Simulation summary

Crystal  Space group  Functional  Result
triclinic LiMn(SO4)F  P-1, #2  HSE06  largest sphere-integrated Mn moment magnitude 4.22 Bohr magnetons
monoclinic NiC4O4·4H2O  C2/c, #15  HSE06  largest sphere-integrated Ni moment magnitude 1.75 Bohr magnetons